- NZP-type BaZr4(PO4)6, at 300 K: r2SCAN median mean free path Λ of thermal energy carriers 2.2 nm
- Au1 Ni2 Ti3 (space group No. 164): r2SCAN magnetization M 0.00 μ_B/atom
- BaCoO2Br (space group Cmcm): r²SCAN+U EFG tensor eigenvalue V_zz for Br 1.82 ×10²¹ V/m², electric field gradient asymmetry η at the bromine nucleus 0.12, abs(C_Q) for Br 13.6 MHz, highest Br NQR frequency 6.79 MHz
- Sr2PtPd3 (space group R-3m), Zn substituting for Pt, 1 in 4: r²SCAN+rVV10 ΔE_sub 0.61 eV
- Fe1 Mo1 V6 (space group No. 65): r2SCAN absorption cross section per unit volume of a small sphere in water from 400 to 700 nm 11 μm²/μm³, absorption cross section per unit volume of a small sphere in water from 700 to 1350 nm 3.7 μm²/μm³
- Ge1 Mg1 P2 (space group No. 115): r²SCAN + spin-orbit coupling (remark: The undoped crystal's own electrons and holes change the coefficient by 10 μV/K or more up to 10¹⁸ per cm³ at 600 K and up to 10¹⁹ at 900 K, and the second set's often at heavier doping and lower temperature too. Those values, of which some even have their sign reversed, hang on the gap, and on giving electrons and holes the same relaxation time. r2SCAN usually makes a gap too narrow. HSE06 gives these bands a gap of 1.01 eV) intrinsic Seebeck coefficient at 300 K -462 uV/K, intrinsic Seebeck coefficient at 600 K -225 uV/K, intrinsic Seebeck coefficient at 900 K -155 uV/K
- Y2Ga3Si2 (space group C2/m): r2SCAN ε′(633 nm) -2.1, optical dielectric constant (imaginary part, 633 nm) 30
- Ge1 Sc4 Te3 (space group No. 221): MS-B86bl (remark: doubtful) density of states within about 0.2 eV of the Fermi energy 0.441 states/eV per atom
- Tl4V2O7 (space group P-3m1), holes: r²SCAN + spin-orbit coupling peak τ-scaled power factor σS²/τ at 300 K 12 ×10¹⁰ W/(m K² s), peak τ-scaled power factor σS²/τ at 600 K 23 ×10¹⁰ W/(m K² s), peak τ-scaled power factor σS²/τ at 900 K 30 ×10¹⁰ W/(m K² s)
- Au1 Cr1 Te2 (space group No. 166): r²SCAN+rVV10 bulk modulus B 56 GPa
- Ag1 Pd1 S4 (space group No. 13), neutral Pd-site vacancy, 24-atom cell, from the pure elements: r2SCAN (remark: doubtful: the cell's symmetry or starting geometry may have kept it from a lower structure) formation enthalpy 2.07 eV
- N6 Sc5 Y1 (space group No. 12): r2SCAN slope of E_g versus pressure -8.9 meV/GPa, calculated V(dE_g/dV) 1.80 eV, calculated volume deformation potential of the minimum direct band gap 2.11 eV, bulk modulus B 202 GPa